First-principles data

r²SCAN+U shifted to the HSE06 gap predicts that LiCaMoF<sub>6</sub> (P4<sub>2</sub>nm) has a refractive index extrapolated to infinite wavelength of 1.52, a high-frequency dielectric constant of 2.31, a n(589 nm) of 1.53, a long-wavelength refractive-index anisotropy of 0.029, an optical anisotropy Δn (589 nm) of 0.031 and an Abbe's number of 67.
DFT (r2SCAN) predicts that Ti<sub>2</sub>RhC (R-3m) has a ρ × λ (worst axis) of 15.5 ×10⁻¹⁶ Ω m².